{"formula": "ZrV4O12", "sg": "C2", "xc": "DFT-HSE06", "net magnetic moment [μB per formula unit]": 0.00}
{"formula": "LiMgHfPd", "sg": "F-43m", "xc": "DFT-r2SCAN", "net magnetic moment [μB/formula unit]": 0.93}
{"formula": "Ca2Bi12Se21", "sg": "R-3", "xc": "r²SCAN+rVV10", "total magnetic moment [μB per formula unit]": 0.00}
{"formula": "FeNi5", "sg": "P2/m", "xc": "DFT-HSE06", "remark": "another spin order may be lower", "magnetic moment per formula unit [μB]": 7.26}
{"formula": "AuCl", "sg": "Cmme", "xc": "r²SCAN+D4", "net magnetic moment [μB/formula unit]": 0.00}
{"formula": "LiAg2NbSe4", "sg": "P-42m", "xc": "DFT-r2SCAN", "magnetic moment [μB/formula unit]": 0.00}
{"formula": "KTlGaAlSe4", "sg": "I222", "xc": "DFT-HSE06", "total spin moment [μB/formula unit]": 0.00}
{"formula": "Li4Fe2O5", "sg": "Cmmm", "xc": "r²SCAN+U", "total magnetic moment per formula unit [μB]": 0.00}
{"formula": "Na2ScTiO4", "sg": "P2/m", "xc": "DFT-r2SCAN", "remark": "another spin order may be lower", "total magnetic moment [μB per formula unit]": 1.00}
{"formula": "LiPd2CuH", "sg": "P3m1", "xc": "DFT-r2SCAN", "magnetic moment [μB per formula unit]": 0.00}
{"formula": "K3La3Te2S4", "sg": "P-3m1", "xc": "r²SCAN+rVV10", "magnetic moment [μB per formula unit]": 0.00}
{"formula": "SrO2", "sg": "I4/mmm", "xc": "r²SCAN+rVV10", "total spin moment per formula unit [μB]": 0.00}
{"formula": "VSn3Se8", "sg": "P-3m1", "xc": "HSE06+D3(BJ)", "remark": "another spin order may be lower", "magnetic moment [μB/formula unit]": 1.00}
{"formula": "LaLuZn2", "sg": "P4/mmm", "xc": "DFT-r2SCAN", "remark": "the magnetic order is undecided", "magnetic moment [μB per formula unit]": 0.47}
{"formula": "Mg3Cu2O5", "sg": "R-3m", "xc": "DFT (LDA)", "magnetic moment [μB per formula unit]": 0.00}
{"formula": "BaCuZnAs2", "sg": "P4/nmm", "xc": "DFT-r2SCAN", "total magnetic moment [μB/formula unit]": 0.00}